Computed values

formula & symmetry & system & method & ZPL energy for hole capture by the -1 charge state [eV] & relaxation energy E_rel (hole capture, initial charge -1) [eV] & average vibrational quantum for hole capture by a center of charge -1 [meV] & HR factor S, lower limit (h⁺ capture, charge state -1) & classical activation barrier to radiationless hole capture at a centre of charge -1 [eV] & luminescence band maximum for radiative capture of a hole by the defect with charge -1 [eV] \\
\hline
CsNb₄Br₁₁ & Pmma & point defect S_Br, on the 4j site with fractional coordinates 0.09, 0.5, 0.22 & r²SCAN+rVV10 with HSE06 band edges & 0.88 & 0.28 & 21 & 13.6 & 0.32 & 0.60 \\